DFT results

| Formula | Space group | Functional | Remark | Result |
|---|---|---|---|---|
| InGa3P2Sb2 | No. 115 | r²SCAN | - | cell volume 206.1 Å³; number of formula units Z 1; volume per atom 25.76 Å³ |
| TlIn2AcBr6 | No. 146 | r2SCAN+rVV10 | - | cell volume (hexagonal axes) 1080 Å³; number of formula units Z 3; volume per atom 36.00 Å³ |
| FeMn4In5 | No. 123 | SevenNet-l3i5 (machine-learned potential) | doubtful: it relaxed to a cell whose proportions differ from the given one's by over 8% | cell volume 178.2 Å³; number of atoms in the cell 10 |
| CrFe3 | No. 123 | PET-OMat-S (machine-learned potential) | - | cell volume 45.52 Å³; number of formula units Z 1; volume per atom 11.38 Å³ |
| CuMg2AlSe4 | No. 121 | r2SCAN+rVV10 | - | cell volume 378.1 Å³; number of atoms in the cell 16 |
| CsClF2 | No. 166 | r2SCAN+rVV10 | - | cell volume (hexagonal axes) 252.8 Å³; number of formula units Z 3 |
| Al5InAs6 | P-31m | r²SCAN | - | cell volume (Z = 1) 228.0 Å³ |
| Mo16S31 | No. 160 | r2SCAN+rVV10 | - | cell volume (hexagonal axes) 2570 Å³; number of atoms in the cell 141; volume per atom 18.23 Å³ |
| HfZrZn4 | No. 71 | r²SCAN | - | cell volume 200.8 Å³; number of formula units Z 2 |
| OsPdAl2 | No. 123 | r²SCAN | - | cell volume (Z = 1) 55.24 Å³; volume per atom 13.81 Å³ |
| GaAlAsP | Cm | r2SCAN+D3(BJ) | - | cell volume 511.0 Å³; number of atoms in the cell 24; volume per atom 21.29 Å³ |
| LiTaO3 | Pm-3m | r²SCAN | - | cell volume 60.73 Å³; number of atoms in the cell 5 |